First-principles data

Formula	Symmetry	Method	Result
P4PtSi2	P2/m, #10	r²SCAN+rVV10	conventional cell volume 1334 Å³; number of atoms in the cell 70
intermetallic LaAgMg5	P4/mmm, #123	PBEsol+D3(BJ)	conventional cell volume 165.3 Å³; number of formula units Z 1
RbLiBr2 (rubidium lithium bromide)	R-3m, #166	PET-OMat-S (machine-learned potential)	unit cell volume (hexagonal axes, 12 atoms) 369.7 Å³; volume per atom 30.80 Å³
intermetallic SrMg2La	P4/mmm, #123	MACE-MPA-0 (machine-learned potential)	conventional cell volume 134.3 Å³; number of formula units Z 1